- Al7P5As2 in R3m: SevenNet-l3i5+D3(BJ) (machine-learned potential) unit cell volume (hexagonal axes, 42 atoms) 876.6 Å³
- Mg4P2Se in P4/mmm, tetragonal: PET-OMat-S (machine-learned potential) unit cell volume 152.6 Å³, number of atoms in the cell 7
- Li2Ir2Zn3Ga in Pn-3m: DFT-r2SCAN unit cell volume 214.9 Å³, number of formula units Z 2, volume per atom 13.43 Å³
- Y2Ga2Ge2N in I4/mmm, tetragonal: DFT-r2SCAN unit cell volume 263.2 Å³, number of formula units Z 2
- Li2MoO4 in R-3, rhombohedral: PBE+D3 unit cell volume (hexagonal axes, 126 atoms) 1695 Å³
- CsRbSnI6 in I-4m2: DFT-PBEsol unit cell volume 761.5 Å³, number of formula units Z 2
- MgSnPbBr6 in P312, trigonal: PET-MAD-S 1.6+D3(BJ) (machine-learned potential) unit cell volume (Z = 1) 283.7 Å³
- Nb2TaVSi4Sb4 in I4mm, tetragonal: PET-OMat-S (machine-learned potential) unit cell volume 434.7 Å³, number of formula units Z 2
- TaMnCoIr in Pmmm, orthorhombic: DFT-r2SCAN unit cell volume 57.92 Å³, number of atoms in the cell 4
- CuCo in P3m1, trigonal: DFT-PBE unit cell volume (4 atoms) 45.72 Å³, volume per atom 11.43 Å³
- LaBiSe in I4/mmm, tetragonal: r²SCAN+rVV10 unit cell volume 352.4 Å³, number of atoms in the cell 12, volume per atom 29.37 Å³
- KAuBr3Cl in P-1, triclinic: r²SCAN+rVV10 unit cell volume 357.1 Å³, number of atoms in the cell 12
- Rh5Pt4 in I4/mmm, tetragonal: DFT-r2SCAN unit cell volume 259.4 Å³, number of formula units Z 2
- Pb4SnS3Se2 in I4/mmm, tetragonal: r²SCAN+SOC unit cell volume (Z = 2) 542.7 Å³
- CdO in Pm-3n, cubic: MACE-MPA-0 (machine-learned potential) unit cell volume (Z = 6) 251.4 Å³
- RbPbCl3 in P4/mbm, tetragonal: r²SCAN+rVV10 unit cell volume (20 atoms) 572.0 Å³